Simulation summary

trigonal BeCaPCl (P-3m1) was studied in r²SCAN, where its total spin moment per formula unit equals 0.00 μB.
tetragonal Au3Fe2 (I4/mmm) was studied in WC (remark: another spin order may be lower), where its total spin moment per formula unit equals 5.98 μB.
monoclinic V2PdS6 (C2/m) was studied in r2SCAN+rVV10, where its total spin moment per formula unit equals 0.00 μB.
monoclinic Pu3Ba4NaO12 (C2/m) was studied in r2SCAN+U, where its total spin moment per formula unit equals 3.0 μB.